Computed values

Within DFT (r2SCAN), Sr₂GeO₄ (strontium orthogermanate) in I4/mmm, no. 139 (600 K) is found to have a median free path of the heat carriers of 18 nm, a v_median of heat-carrying phonons of 3.5 km s⁻¹ and a median phonon lifetime (heat-carrying modes) of 4.7 ps.
Fe₂B₂O₅ (iron pyroborate) in P-1, no. 2 was studied in PBE+U (remark: in its own antiferromagnetic order), where its net magnetization equals 0.00 μB/atom.
S₂Se₄Ta₂Ti in P3m1, no. 156 was studied in r²SCAN+rVV10, where its total DOS at the Fermi energy calculated with SOC equals 0.47 per eV per atom.
Ag2InSnTe4 in I-42m was studied in r²SCAN+rVV10, where its spectral reflectance R(λ) at 450 nm equals 29 %, its spectral reflectance R(λ) at 550 nm equals 27 %, its spectral reflectance R(λ) at 633 nm equals 26 % and its spectral reflectance R(λ) at 650 nm equals 25 %.
Within DFT (r2SCAN), AgLaRh in Cmcm, no. 63 is found to have an imaginary part of the interband dielectric function at 3 eV of 14 and an imaginary part of the interband dielectric function at 5 eV of 8.0.
Within r²SCAN+rVV10, Cu₂Ga₂SeTe₃ in C2, no. 5 (600 K) is found to have a force from third-order IFCs as % of that from second-order IFCs at classical thermal displacements of 30, a percent 4-phonon contribution to τ⁻¹ of heat-carrying phonons of 24 and a percentage of κ_lat carried by phonon coherences of 3.
Within r²SCAN with HSE06 band edges, a hydrogen interstitial defect in Br₃Cu₃P₄S₃ in Pnma, no. 62 (under the most favorable growth conditions for the defect) is found to have a defect formation energy of the +1 charge state for EF at the valence band edge of 0.69 eV, a defect formation energy of the 0 charge state for EF at the valence band edge of 1.45 eV and a defect formation energy of the -1 charge state for EF at the valence band edge of 3.07 eV.
Within hybrid DFT (HSE06), AsBe₂N₃ in Cmc2₁, no. 36 is found to have a computed Eg^dir of 5.46 eV.
AgCuO₄Sc₂ in P-6m2, no. 187 was studied in DFT (r2SCAN) (remark: signs depend on the cell's orientation), where its second-order NLO tensor element d22 equals -0.73 pm/V.
Within DFT (r2SCAN), AlB2-type magnesium diboride in P6/mmm, no. 191 (300 K) (remark: metallic, and in good metals electrons carry most of the heat; the lattice part leaves out scattering by electrons, so may be too high) is found to have a carrier thermal conductivity at room temperature according to the Wiedemann–Franz law of 110 W/(m K), a κph of 50 W/(m K), a lattice thermal conductivity κ_pure of isotopically pure material of 61 W/(m K), a κph with boundary scattering for 100 nm grains of 31 W/(m K), a phonon thermal diffusivity Dph of 18 mm²/s, a CV of 2.80 MJ/(m³ K) and a heat-capacity-weighted phonon–phonon linewidth in per cent of frequency of 0.55.
Within hybrid DFT (HSE06), Al₂Fe₆Pb₃Sn in Imm2, no. 44 (external pressure of 9 GPa) is found to have a mean atomic volume of 17.5 A^3/atom.
BeS₅Sr₂Zr in Cmc2₁, no. 36 was studied in DFT (r2SCAN), where its average volume of strontium atoms by Bader partitioning equals 18.3 Å^3, its average volume of beryllium atoms by Bader partitioning equals 2.2 Å^3, its average volume of zirconium atoms by Bader partitioning equals 12.5 Å^3 and its average volume of sulfur atoms by Bader partitioning equals 29.8 Å^3.
Within r²SCAN+rVV10 shifted to the HSE06 gap, Br₃FrMg in P6₃/mmc, no. 194 is found to have a direct absorption edge (α = 1 μm⁻¹) of 5.53 eV, a computed optical absorption onset relative to Eg of 0.23 eV, a direct absorption edge (α = 10 μm⁻¹) of 6.46 eV, a direct-transition absorption coefficient α(589 nm) of 0.00 per μm and a maximum theoretical PV efficiency for a 0.5-micrometer-thick absorber (direct absorption only) of 0.0 %.
Within DFT (r2SCAN), Au₂Cd₃Y₃ in P-62m, no. 189 is found to have a wavelength of the dip in R(λ) of 500 nm and a reflectance at the dip of 47 %.
TiMoC in Cm was studied in DFT-PBEsol, where its resistivity ρ at 300 K equals 66.5 μΩ·cm.
GdCuO3 in R-3c was studied in DFT (r2SCAN), where its rms thermal displacement of Gd atoms parallel to c at 298 K equals 0.091 angstrom, its rms vibrational amplitude of gadolinium in a direction perpendicular to c at 298 K equals 0.076 angstrom, its rms thermal displacement of Cu atoms parallel to c at 298 K equals 0.056 angstrom, its rms vibrational amplitude of copper in a direction perpendicular to c at 298 K equals 0.057 angstrom, its rms thermal displacement of O atoms parallel to c at 298 K equals 0.114 angstrom and its rms vibrational amplitude of oxygen in a direction perpendicular to c at 298 K equals 0.091 angstrom.
Al₆B₃FFe₃NaO₃₀Si₆ in R3m, no. 160 was studied in r²SCAN+U, where its F magnetic moment equals 0.04 Bohr magnetons.
Within r²SCANh, CdGeLi₂S₄ in Pmn2₁, no. 31 is found to have a static relative permittivity of 7.3.
Pd5CuAg2 in I4/mmm was studied in DFT (r2SCAN), where its bulk resistivity times mean free path along the axis where the product is largest equals 10.0 ×10⁻¹⁶ Ω m².
Within DFT (r2SCAN), CrMoPtRu in Pmmm, no. 47 is found to have a magnitude of the Cr quadrupole coupling constant of 2.89 MHz, a highest ν_NQR(Cr) of 1.51 MHz, a η of the EFG at Ru of 0.99, a magnitude of the Ru quadrupole coupling constant of 34.8 MHz and a highest ν_NQR(Ru) of 9.23 MHz.
BaRh₂Si₂Sr in P4mm, no. 99 was studied in r²SCAN+rVV10 (remark: metallic, and in good metals electrons carry most of the heat), where its bulk-to-shear modulus ratio equals 1.41, its longitudinal speed of sound equals 3.80 km s⁻¹, its transverse wave speed cT equals 2.29 km s⁻¹, its mean sound speed equals 2.54 km s⁻¹, its θD equals 255 K and its minimal lattice thermal conductivity (k_min) equals 0.53 W/(m K).
Within DFT (r2SCAN), In₃N₃Sc₄V₂ in C2/c, no. 15 is found to have a free-carrier plasma frequency of 2.72 eV, an rms electron group velocity at EF of 3.62 ×10⁵ m/s, a product of resistivity and mean free path of 30.9 ×10⁻¹⁶ Ω m², a minimum plasma energy ħω_p of 0.40 eV, a maximum Drude plasma frequency of 3.35 eV and a best-axis ρλ of 20.8 ×10⁻¹⁶ Ω m².
GaIr₂ in Cmc2₁, no. 36 was studied in DFT (r2SCAN), where its EFG Vzz (Ga) equals -4.66 ×10²¹ V/m², its η of the EFG at Ga equals 0.70, its magnitude of the Ga quadrupole coupling constant equals 19.3 MHz and its highest ν_NQR(Ga) equals 10.4 MHz.
Within DFT (r2SCAN), the 119Sn nuclear gamma resonance (NGR) spectrum of Heusler Ag₂LiSn in Fm-3m, no. 225 is found to have a Sn Mössbauer isomer shift with respect to CaSnO₃ or SnO₂ of 1.83 mm/s and a quadrupole splitting ΔEQ of Sn of 0.00 mm/s.
Tungsten substituting for molybdenum (11-fold site) in Al₈Mo₃ in C2/m, no. 12 (substituted fraction x = 1/9) was studied in BLYP (remark: doubtful: it includes the strain energy of another functional's geometry), where its substitutional energy equals 0.52 eV.
BiI₂Sc₂ in R-3m, no. 166 was studied in r²SCAN+D4, where its ΔEf equals -1.15 eV/atom.
Within DFT (r2SCAN), La₂O₅Sn in Pbam, no. 55 is found to have a mean atomic volume of 13.6 A^3/atom.
Within r²SCAN+rVV10, C10H16N2S2 in C2/c is found to have a B0 of 14 GPa.
Within DFT-PBEsol, AuGeTe4 in C2/m (+2.4% biaxial strain in the (010) plane, other dimensions held) is found to have a lowest zone-center optical phonon frequency (negative if imaginary) of -41.58 cm-1.
BBr₃P₄S₃ in P2₁/m, no. 11 was studied in r²SCAN+rVV10, where its average electron effective mass equals 2.70 m₀.
Within HSE06, of the electrons alone, at long wavelengths, Ca2Mg2(CN2)N2 in P63/mmc is found to have an optical anisotropy Δn of 0.219 and a refractive index (RI) of 2.025.
Within r²SCAN+rVV10, C₁₃H₁₅CuN₃O₅ in Pc, no. 7 is found to have an elastic stiffness C44 of 7.0 GPa, an elastic stiffness C55 of 15.8 GPa, an elastic stiffness C66 of 4.0 GPa, an elastic stiffness C15 of 12.6 GPa, an elastic stiffness C25 of 3.1 GPa and an elastic stiffness C35 of 10.9 GPa.